compound, space group, case, method, result
PbMg39O40, C2/m, -, HSE06, computed band gap including spin-orbit coupling 4.08 eV
Ba4CeIr3O12, C2/m, -, r2SCAN, computed band gap including spin-orbit coupling 0.00 eV
BaAg2AuIn, Imm2, -, r2SCAN, computed band gap including spin-orbit coupling 0.00 eV
orthorhombic PuGa2Br5, Fmmm, -, r2SCAN+rVV10, computed band gap including spin-orbit coupling 0.00 eV
monoclinic Ag5In5Sn2S12O48, P2/m, -, HSE06, computed band gap including spin-orbit coupling 3.62 eV; density ρ 3.98 g cm⁻³; energy relative to competing phases 28 meV per atom
orthorhombic Sn2AlCa3, Pnma, -, r2SCAN, computed band gap including spin-orbit coupling 0.00 eV
trigonal SnCuSb, P3m1, -, r2SCAN+rVV10, computed band gap including spin-orbit coupling 0.00 eV
orthorhombic Mg5Ge2Bi2, Cmce, -, r2SCAN, computed band gap including spin-orbit coupling 0.00 eV
(Ga0.375Al0.625)2O3, R-3c, random-alloy phase, HSE06, computed band gap including spin-orbit coupling 6.35 eV; computed minimum direct band gap 6.48 eV; computed Eg bowing factor 2.19 eV
Y4Ni2InSn4, C2/m, -, r2SCAN, computed band gap including spin-orbit coupling 0.00 eV
Y2Pt4InSi3, P-4m2, -, r2SCAN, computed band gap including spin-orbit coupling 0.00 eV
hexagonal Sn2Pt4YCa, P-6m2, -, r2SCAN, computed band gap including spin-orbit coupling 0.00 eV